Within DFT (r2SCAN), PrNi2Sn2 (I4/mmm) is found to have a free-carrier plasma frequency of 4.69 eV, a root-mean-square Fermi velocity of 5.08 ×10⁵ m/s, a ρλ of 12.4 ×10⁻¹⁶ Ω m², a lowest Drude plasma frequency of 4.40 eV, a largest intraband plasma frequency of 5.23 eV and an electrical resistivity times electron mean free path (ρ·λ) for transport along the best axis of 10.7 ×10⁻¹⁶ Ω m².
Within DFT (r2SCAN), YPd2Au8 (C2/m) is found to have a free-carrier plasma frequency of 4.39 eV, a root-mean-square Fermi velocity of 5.97 ×10⁵ m/s, a ρλ of 16.3 ×10⁻¹⁶ Ω m², a lowest Drude plasma frequency of 4.09 eV, a largest intraband plasma frequency of 4.59 eV and an electrical resistivity times electron mean free path (ρ·λ) for transport along the best axis of 14.4 ×10⁻¹⁶ Ω m².
Within DFT (r2SCAN), La2Pd4AgAs3 (P-4m2) is found to have a free-carrier plasma frequency of 3.42 eV, a root-mean-square Fermi velocity of 4.85 ×10⁵ m/s, a ρλ of 21.5 ×10⁻¹⁶ Ω m², a lowest Drude plasma frequency of 2.26 eV, a largest intraband plasma frequency of 3.87 eV and an electrical resistivity times electron mean free path (ρ·λ) for transport along the best axis of 17.2 ×10⁻¹⁶ Ω m².
Li11GeAs5 (Cm) was studied in DFT (r2SCAN), where its free-carrier plasma frequency equals 0.37 eV, its root-mean-square Fermi velocity equals 2.24 ×10⁵ m/s, its ρλ equals 897 ×10⁻¹⁶ Ω m², its lowest Drude plasma frequency equals 0.16 eV, its largest intraband plasma frequency equals 0.58 eV and its electrical resistivity times electron mean free path (ρ·λ) for transport along the best axis equals 396 ×10⁻¹⁶ Ω m².
BaPdSn3 (I4mm) was studied in DFT (r2SCAN), where its free-carrier plasma frequency equals 4.43 eV, its root-mean-square Fermi velocity equals 7.87 ×10⁵ m/s, its ρλ equals 20.9 ×10⁻¹⁶ Ω m², its lowest Drude plasma frequency equals 3.78 eV, its largest intraband plasma frequency equals 4.72 eV and its electrical resistivity times electron mean free path (ρ·λ) for transport along the best axis equals 19.1 ×10⁻¹⁶ Ω m².
ThNiPH (P4/nmm) was studied in DFT (r2SCAN), where its free-carrier plasma frequency equals 1.14 eV, its root-mean-square Fermi velocity equals 2.76 ×10⁵ m/s, its ρλ equals 121 ×10⁻¹⁶ Ω m², its lowest Drude plasma frequency equals 1.09 eV, its largest intraband plasma frequency equals 1.16 eV and its electrical resistivity times electron mean free path (ρ·λ) for transport along the best axis equals 112 ×10⁻¹⁶ Ω m².
Y3Pd12Bi (P4/mmm) was studied in DFT (r2SCAN), where its free-carrier plasma frequency equals 3.12 eV, its root-mean-square Fermi velocity equals 4.74 ×10⁵ m/s, its ρλ equals 26.5 ×10⁻¹⁶ Ω m², its lowest Drude plasma frequency equals 2.70 eV, its largest intraband plasma frequency equals 3.32 eV and its electrical resistivity times electron mean free path (ρ·λ) for transport along the best axis equals 24.4 ×10⁻¹⁶ Ω m².
Sc3AuAl3Ge2 (P-62m) was studied in DFT (r2SCAN), where its free-carrier plasma frequency equals 3.23 eV, its root-mean-square Fermi velocity equals 3.37 ×10⁵ m/s, its ρλ equals 17.6 ×10⁻¹⁶ Ω m², its lowest Drude plasma frequency equals 2.07 eV, its largest intraband plasma frequency equals 3.68 eV and its electrical resistivity times electron mean free path (ρ·λ) for transport along the best axis equals 13.9 ×10⁻¹⁶ Ω m².
Within DFT (r2SCAN), Sr2Au5Ga2 (P4/mmm) is found to have a free-carrier plasma frequency of 5.23 eV, a root-mean-square Fermi velocity of 8.35 ×10⁵ m/s, a ρλ of 16.4 ×10⁻¹⁶ Ω m², a lowest Drude plasma frequency of 4.70 eV, a largest intraband plasma frequency of 5.48 eV and an electrical resistivity times electron mean free path (ρ·λ) for transport along the best axis of 15.2 ×10⁻¹⁶ Ω m².
NbAu (Cmme) was studied in DFT (r2SCAN), where its free-carrier plasma frequency equals 6.17 eV, its root-mean-square Fermi velocity equals 6.32 ×10⁵ m/s, its ρλ equals 8.88 ×10⁻¹⁶ Ω m², its lowest Drude plasma frequency equals 5.09 eV, its largest intraband plasma frequency equals 6.92 eV and its electrical resistivity times electron mean free path (ρ·λ) for transport along the best axis equals 6.45 ×10⁻¹⁶ Ω m².
Sr4Al3Sn (Pmm2) was studied in DFT (r2SCAN), where its free-carrier plasma frequency equals 2.32 eV, its root-mean-square Fermi velocity equals 3.44 ×10⁵ m/s, its ρλ equals 33.8 ×10⁻¹⁶ Ω m², its lowest Drude plasma frequency equals 1.23 eV, its largest intraband plasma frequency equals 2.81 eV and its electrical resistivity times electron mean free path (ρ·λ) for transport along the best axis equals 25.1 ×10⁻¹⁶ Ω m².
Within DFT (r2SCAN), WMnFe (Imma) is found to have a free-carrier plasma frequency of 1.90 eV, a root-mean-square Fermi velocity of 1.41 ×10⁵ m/s, a ρλ of 21.6 ×10⁻¹⁶ Ω m², a lowest Drude plasma frequency of 1.65 eV, a largest intraband plasma frequency of 2.12 eV and an electrical resistivity times electron mean free path (ρ·λ) for transport along the best axis of 18.7 ×10⁻¹⁶ Ω m².